{"compound": "Mn₂Sr₂CP₂", "space_group": "#12", "method": "PBEsol+DMFT", "electronic specific heat coefficient Cel/T [mJ/(mol K²)]": 15.477}
{"compound": "Ni2Cu3Pt3Al2", "space_group": "Pm", "method": "PBEsol+DMFT", "electronic specific heat coefficient Cel/T [mJ/(mol K²)]": 27.22}
{"compound": "Al₈NiTi₂", "space_group": "#123", "method": "PBEsol+DMFT", "electronic specific heat coefficient Cel/T [mJ/(mol K²)]": 16.85}
{"compound": "Co₄TiZr₃Ge₄", "space_group": "#6", "method": "PBEsol+DMFT", "electronic specific heat coefficient Cel/T [mJ/(mol K²)]": 27.42}
{"compound": "ZrMo₅VN₇", "space_group": "#160", "method": "PBEsol+DMFT", "electronic specific heat coefficient Cel/T [mJ/(mol K²)]": 28.32}
{"compound": "PdNiPt₁₀", "space_group": "#8", "method": "PBEsol+DMFT", "electronic specific heat coefficient Cel/T [mJ/(mol K²)]": 62.23}
{"compound": "FeMnSi₂", "space_group": "#4", "method": "PBEsol+DMFT", "electronic specific heat coefficient Cel/T [mJ/(mol K²)]": 14.824}
{"compound": "ScNiGa", "space_group": "Imma", "method": "PBEsol+DMFT", "electronic specific heat coefficient Cel/T [mJ/(mol K²)]": 4.599}
{"compound": "PdLaGe₂", "space_group": "#63", "system": "(001) facet, 4.4 Å slab", "method": "PBEsol+DMFT", "electronic specific heat coefficient Cel/T [mJ/(mol K²)]": 6.792}
{"compound": "AlMn₃Ta₂", "space_group": "#65", "system": "(001) in-plane biaxial strain of -1.2%", "method": "PBEsol+DMFT", "electronic specific heat coefficient Cel/T [mJ/(mol K²)]": 33.858}
{"compound": "PbNiLu", "space_group": "#186", "method": "PBEsol+DMFT", "electronic specific heat coefficient Cel/T [mJ/(mol K²)]": 9.621}
{"compound": "WCrB₄", "space_group": "#191", "method": "PBEsol+DMFT", "electronic specific heat coefficient Cel/T [mJ/(mol K²)]": 25.716}
{"compound": "Pd₃O₈", "space_group": "#148", "method": "PBEsol+DMFT", "electronic specific heat coefficient Cel/T [mJ/(mol K²)]": 19.01}
{"compound": "NiCoRu", "space_group": "#156", "method": "PBEsol+DMFT", "electronic specific heat coefficient Cel/T [mJ/(mol K²)]": 34.08}
{"compound": "TaTiSb", "space_group": "#139", "system": "(100) facet, 4.0 Å slab", "method": "PBEsol+DMFT", "electronic specific heat coefficient Cel/T [mJ/(mol K²)]": 6.252}
{"compound": "VP₄", "space_group": "#12", "system": "(001) facet, 9.8 Å slab", "method": "PBEsol+DMFT", "electronic specific heat coefficient Cel/T [mJ/(mol K²)]": 6.125}
{"compound": "Sn₅Co₄Fe", "space_group": "#123", "method": "PBEsol+DMFT", "electronic specific heat coefficient Cel/T [mJ/(mol K²)]": 44.36}
{"compound": "Ni₄IrW", "space_group": "#216", "system": "(001) in-plane biaxial strain of -1.5%", "method": "PBEsol+DMFT", "electronic specific heat coefficient Cel/T [mJ/(mol K²)]": 24.216}
{"compound": "VW₂S₅Te", "space_group": "#156", "method": "PBEsol+DMFT", "electronic specific heat coefficient Cel/T [mJ/(mol K²)]": 12.357}
{"compound": "gamma AlTi", "method": "PBEsol+DMFT", "electronic specific heat coefficient Cel/T [mJ/(mol K²)]": 5.836}
{"compound": "Ga₂Ni₂ScSr", "space_group": "#164", "system": "lattice fixed to that of SrScPt₂Ga₂", "method": "PBEsol+DMFT", "electronic specific heat coefficient Cel/T [mJ/(mol K²)]": 10.890}
{"compound": "SrNi2In2", "space_group": "C2/m", "method": "PBEsol+DMFT", "electronic specific heat coefficient Cel/T [mJ/(mol K²)]": 9.630}
{"compound": "Sn₂IrCo₃Sc₆", "space_group": "#107", "method": "PBEsol+DMFT", "electronic specific heat coefficient Cel/T [mJ/(mol K²)]": 22.40}
{"compound": "Nb₇Ta₂", "space_group": "#12", "method": "PBEsol+DMFT", "electronic specific heat coefficient Cel/T [mJ/(mol K²)]": 33.633}